{"compound": "Cu5CoSn2", "space_group": "Pmm2", "method": "DFT (PBE)", "volume of the unit cell [Å³]": 113.6, "number of atoms in the cell": 8}
{"compound": "ErAu5", "space_group": "F-43m", "method": "SevenNet-0 (machine-learned potential)", "volume of the unit cell [Å³]": 477.3, "number of atoms in the cell": 24}
{"compound": "pyrochlore Lu2Zr2O7", "space_group": "Fd-3m", "method": "DFT-LDA", "volume of the unit cell [Å³]": 1084, "number of formula units Z": 8}
{"compound": "TiRuCN", "space_group": "Cm, monoclinic", "method": "PET-MAD-S 1.6 (machine-learned potential)", "volume of the unit cell [Å³]": 240.5, "number of atoms in the cell": 24}